Computed values

InVO4-V, neutral In monovacancy, in the indium-rich limit
functional: r2SCAN+rVV10
formation enthalpy: 7.12 eV

Ba3CaMg2 intermetallic (P4/mmm), neutral Ca monovacancy, 24 atoms per supercell, pure elements as reference
functional: r2SCAN+SOC
remark: doubtful: it includes the strain energy of another functional's geometry
formation enthalpy: 0.83 eV

MgZnSe2 (Pmn21), neutral Se vacancy, site 2a at 0 0.38 0.26, Se-rich
functional: r2SCAN+rVV10
formation enthalpy: 4.01 eV

barium nickel iridium oxide Ba3NiIr2O9 (P63/mmc), neutral Ba monovacancy, 2b lattice site, (x, y, z) = (0, 0, 0.25), Ba-rich chemical potential limit
functional: r2SCAN+U
formation enthalpy: 7.17 eV

niobium chromium aluminum carbide Nb3CrAl2C2 (P3m1), neutral Al antisite on the Nb site (site 3 of 3), 32 atoms per supercell, pure elements as reference
functional: optB88-vdW
remark: doubtful: it includes the strain energy of another functional's geometry
formation enthalpy: 1.37 eV

Na3Sr2CaSb2Bi (Amm2), neutral Bi monovacancy, 36 atoms per supercell, pure elements as reference
functional: LDA
remark: doubtful: it includes the strain energy of another functional's geometry
formation enthalpy: 3.26 eV

In2Ga6Se7S (P3m1), neutral Ga antisite on the In site (site 1 of 2), 48 atoms per supercell, pure elements as reference
functional: r2SCAN+D3(BJ)
formation enthalpy: -0.22 eV

Zr4GeP2 (P21/m), neutral Zr monovacancy (next to 2 Ge and 2 P), 28 atoms per supercell, pure elements as reference
functional: r2SCAN
formation enthalpy: 3.23 eV

Ga3Al2B3P8 (P222), neutral B-on-Al antisite, 32-atom cell, from the pure elements
functional: LDA
remark: doubtful: it includes the strain energy of another functional's geometry
formation enthalpy: 1.15 eV

MgZrRhIn intermetallic (F-43m), neutral Mg antisite on the Zr site, 32 atoms per supercell, pure elements as reference
functional: r2SCAN+rVV10
remark: doubtful: it includes the strain energy of another functional's geometry
formation enthalpy: 1.62 eV

HfNi2ZnAl4 intermetallic (I4/mmm), neutral Ni antisite on the Zn site, 32 atoms per supercell, pure elements as reference
functional: SevenNet-0 (machine-learned potential)
formation enthalpy: -0.17 eV

AuCu3Al2 intermetallic (C2/c), neutral Al antisite on the Cu site (next to 6 Al, 2 Au and 4 Cu), 48 atoms per supercell, pure elements as reference
functional: PBEsol
formation enthalpy: 0.43 eV